First-principles data

Calculations on K2Be2PAs in P-6m2, no. 187 with DFT-PBEsol yield a cell volume V of 127.6 Å³ and a number of formula units Z of 1.

With DFT-r2SCAN, we obtain for Ti3Al2 in R-3m a cell volume V (hexagonal axes, 15 atoms) of 247.5 Å³ and a volume per atom of 16.50 Å³.